GGA-PBEsol run on BiVO4 in Pmn21 finished: volume of the conventional unit cell = 177.4 Å³, number of formula units Z = 2
r2SCAN+rVV10 run on NbOF in P63mc, hexagonal finished: volume of the conventional unit cell = 72.54 Å³, number of atoms in the cell = 6
GGA-PBEsol run on BaCaSb2N2 in P-4m2, tetragonal finished: volume of the conventional unit cell = 127.9 Å³, number of atoms in the cell = 6, volume per atom = 21.32 Å³
r2SCAN+U run on Tl3Mn2As2F13 in C2/m, monoclinic finished: volume of the conventional unit cell (Z = 2) = 639.6 Å³